First-principles data

NaLi3CoTeO6 in C2 by r²SCAN+U -> B/G 1.64, compressional wave velocity 6.12 km s⁻¹, transverse sound velocity 3.55 km s⁻¹, average sound velocity 3.94 km s⁻¹, θ_Debye 546 K, κ_min 1.6 W m⁻¹ K⁻¹
Fe2HfGe in Fm-3m by DFT-r2SCAN -> B/G 1.26, compressional wave velocity 5.25 km s⁻¹, transverse sound velocity 3.27 km s⁻¹, average sound velocity 3.60 km s⁻¹, θ_Debye 455 K, κ_min 1.2 W m⁻¹ K⁻¹
Ti2VAl3 in Cmmm by DFT-r2SCAN (remark: metallic, and in good metals electrons carry most of the heat) -> B/G 1.53, compressional wave velocity 7.24 km s⁻¹, transverse sound velocity 4.28 km s⁻¹, average sound velocity 4.74 km s⁻¹, θ_Debye 564 K, κ_min 1.4 W m⁻¹ K⁻¹
SrV4O10 in Cm by r²SCAN+U -> B/G 2.05, compressional wave velocity 6.49 km s⁻¹, transverse sound velocity 3.53 km s⁻¹, average sound velocity 3.94 km s⁻¹, θ_Debye 501 K, κ_min 1.4 W m⁻¹ K⁻¹
SrCaZnSi3 in Fmmm by DFT-r2SCAN (remark: metallic, and in good metals electrons carry most of the heat) -> B/G 1.36, compressional wave velocity 6.04 km s⁻¹, transverse sound velocity 3.68 km s⁻¹, average sound velocity 4.06 km s⁻¹, θ_Debye 432 K, κ_min 0.95 W m⁻¹ K⁻¹
Rb2(N3)I in P4/mbm by r²SCAN+rVV10 -> B/G 1.65, compressional wave velocity 3.10 km s⁻¹, transverse sound velocity 1.80 km s⁻¹, average sound velocity 1.99 km s⁻¹, θ_Debye 202 K, κ_min 0.43 W m⁻¹ K⁻¹
NASICON-type Na4Zr2Ge3O12 by DFT-r2SCAN -> B/G 1.85, compressional wave velocity 6.44 km s⁻¹, transverse sound velocity 3.61 km s⁻¹, average sound velocity 4.02 km s⁻¹, θ_Debye 498 K, κ_min 1.3 W m⁻¹ K⁻¹
YPtAuGa2 in P4/nmm by DFT-r2SCAN (remark: metallic, and in good metals electrons carry most of the heat) -> B/G 4.36, compressional wave velocity 3.88 km s⁻¹, transverse sound velocity 1.63 km s⁻¹, average sound velocity 1.84 km s⁻¹, θ_Debye 205 K, κ_min 0.56 W m⁻¹ K⁻¹